Simulation summary

At the r2SCAN+U level, Fe2RhO6 (iron rhodium oxide) (P42/mnm) (remark: metallic, and in good metals electrons carry most of the heat) shows a bulk-to-shear modulus ratio of 2.29, a longitudinal elastic wave velocity (vl) of 7.53 km s⁻¹, a transverse elastic wave velocity vt of 3.96 km s⁻¹, a mean acoustic wave velocity of 4.42 km s⁻¹, a characteristic Debye temperature Θ of 608 K and a κph,min of 1.8 W/(m·K).
At the GW (G0W0 from r2SCAN) level, zircon-type ScAsO4 (I41/amd) shows a computed minimum direct band gap of 6.88 eV, a quasiparticle renormalization factor Z at the VBM of 0.77, a Z(CBM) of 0.82, a computed band gap in the presence of spin-orbit coupling of 6.88 eV and a computed smallest direct gap including spin–orbit coupling (SOC) of 6.88 eV.
At the r²SCAN level, the Rh-Zn-In compound RhZnIn (P-62m) shows a Vzz(Zn) of -4.03 ×10²¹ V/m², an asymmetry parameter η of the Zn EFG tensor of 0.08, an unsigned quadrupole coupling constant (QCC) of Zn of 11.9 MHz, a highest-frequency Zn NQR line of 3.57 MHz, a Vzz(In) of 5.95 ×10²¹ V/m² and an asymmetry parameter η of the In EFG tensor of 0.54.
At the r²SCAN level, the (105) surface plane of MoB (molybdenum boride) (I41/amd) shows a surface energy of 3.09 J m-2.
According to LDA, HfWTe2S2 (Cm) has a computed energy gap of 0.00 eV.
According to r²SCAN, Hf2CoIr (P4/mmm) has an average interband ε₂ between 800 and 2500 nm of 23.
According to HISS, L12 Rh3Ti has a density of states N(E) averaged over approximately EF ± 0.4 eV of 0.540 states/eV per atom.
According to r2SCAN+rVV10 shifted to the HSE06 gap, SrP4 (strontium phosphide) (P21/c) has a RI at 589 nm (vibration direction 24° from a) of 2.78, a n (λ = 589 nm, E at 16° to c) of 3.41 and an index of refraction along b at a wavelength of 589 nm of 3.58.